r2SCAN+rVV10 gives Hg3Bi4Sb2 (P-1) an elastic constant (C44) of 9.2 GPa, an elastic constant (C55) of 3.6 GPa, an elastic constant (C66) of 4.6 GPa, an elastic constant (C14) of 0.4 GPa, an elastic constant (C15) of -1.0 GPa and an elastic constant (C16) of -0.5 GPa.
r²SCAN gives InO<sub>2</sub>Ta (No. 25) an energy of formation of -2.10 eV per atom.
r2SCAN+rVV10 gives Rb2Gd2TeS3 (P3m1) a net moment of 0.00 μB per atom.
r2SCAN+rVV10 with HSE06 band edges gives Cs<sub>2</sub>ZrCl<sub>6</sub> (111) (Fm-3m)/CaAgP (10-10) (P-62m) a valence offset (film less substrate) of -4.59 eV and a conduction offset (film less substrate) of 0.193 eV.
r²SCAN gives amorphous SiO<sub>2</sub>/HfO<sub>2</sub> with a dipole layer of Pb oxide (remark: a learned potential made the glass) a threshold shift of -0.876 V, an added thickness of 3.10 Å and an energy per cation from its crystalline oxide of -0.447 eV.
r²SCAN gives EuHO<sub>12</sub>P<sub>4</sub> (No. 2) an energy above hull of 0.0 meV/atom, a cohesive energy of 5.29 eV/atom and a density of 3.36 g/cm³.
HSE06 gives a Cr<sub>Au</sub> center in β-AuTi<sub>3</sub> (No. 223) (1/8 substitution) (remark: doubtful: it includes the strain energy of another functional's geometry) a substitution energy of 3.61 eV.
r²SCAN predicts that BrCd<sub>4</sub>IN<sub>2</sub> (No. 166) has a density of 7.216 g/cm³, a mean distance to the nearest neighbour of 2.569 Å, a lattice constant a of 3.682 Å, a lattice constant c of 40.26 Å and a mean distance from the Cd site to its 3 nearest neighbours of 2.392 Å.
r²SCAN predicts that BiHfPZr (No. 164) has a unscreened plasma energy of free electrons of 2.44 eV, a least unscreened plasma energy over polarisations of 2.25 eV, a lowest plasmon of 18.20 eV, a sunlight absorbed by an opaque piece of 48 %, a daylight through a 10 nm film of 26 % and a width of hyperbolic range of 0.00 eV.
r²SCAN gives NaPd<sub>4</sub>Zn<sub>8</sub> (No. 139) a bulk modulus of 97 GPa.
PET-MAD-S 1.6 (machine-learned potential) gives AlTa<sub>2</sub>Zn (No. 38) (ε<sub>biax</sub> = +3% in the (001) plane, all other strains zero) (remark: without LO-TO splitting) a top optical phonon of 350 cm⁻¹.
TM gives LaRu2B2 (Fddd) a volume of 14.9 Å³ per atom.